optB88-vdW predicts that CoCu6 (R-3) (remark: another spin order may be lower) has a magnetic moment per formula unit of 1.36 μB. r2SCAN+rVV10 predicts that ScNb2Al (F-43m) has a magnetic moment per formula unit of 0.00 μB. r²SCAN gives Co4Ni2Rh3 (C2/m) a magnetic moment per formula unit of 11.86 μB. r2SCAN+rVV10 gives Mg34SiTe36 (P-4m2) a magnetic moment per formula unit of 0.00 μB. HISS predicts that TlErS2 (P63/mmc) (remark: another spin order may be lower) has a magnetic moment per formula unit of 2.94 μB. r²SCAN gives NaLaSnS4 (P4122) a magnetic moment per formula unit of 0.00 μB. r²SCAN gives A15 niobium stannide (Pm-3n) (remark: the magnetic order is undecided) a magnetic moment per formula unit of 0.5 μB. GGA-PBEsol predicts that Fe4PtMn4 (I4/mmm) (remark: another spin order may be lower) has a magnetic moment per formula unit of 3.68 μB.